Calculated properties

- ZrPdZn2 (F-43m): r2SCAN L* value 73, CIE a* 4, CIELAB b* 1, CIELAB chroma C* 4
- Hf6GaAs2 (P-62m, No. 189): r2SCAN L* value 81, CIE a* -2, CIELAB b* 10, CIELAB chroma C* 10
- Cu3Au4Al2 (C2/m): r2SCAN L* value 84, CIE a* 2, CIELAB b* 10, CIELAB chroma C* 11
- Cu2ZrTe3 (C2/m): r2SCAN+rVV10 L* value 70, CIE a* 0.00, CIELAB b* 2, CIELAB chroma C* 2
- Pd5SnAs (P4/mmm, No. 123): r2SCAN L* value 83, CIE a* -1, CIELAB b* 8, CIELAB chroma C* 8
- body-centered cubic mercury: r2SCAN L* value 80, CIE a* 0.00, CIELAB b* -5, CIELAB chroma C* 5
- Ta2GaC (R3m, No. 160): r2SCAN L* value 74, CIE a* 2, CIELAB b* 2, CIELAB chroma C* 2
- L10 iron palladium: r2SCAN L* value 82, CIE a* 1, CIELAB b* 4, CIELAB chroma C* 4
- YZr2In (P4/mmm, No. 123): r2SCAN L* value 82, CIE a* 1, CIELAB b* 8, CIELAB chroma C* 8
- NbRh3Zn2 (P4/mmm): r2SCAN L* value 76, CIE a* 0.00, CIELAB b* 0.00, CIELAB chroma C* 0.00
- CaPdGa4 (Cmcm, No. 63): r2SCAN L* value 86, CIE a* -1, CIELAB b* 3, CIELAB chroma C* 3
- SrRhIr (Imma, No. 74): r2SCAN L* value 87, CIE a* -3, CIELAB b* 9, CIELAB chroma C* 9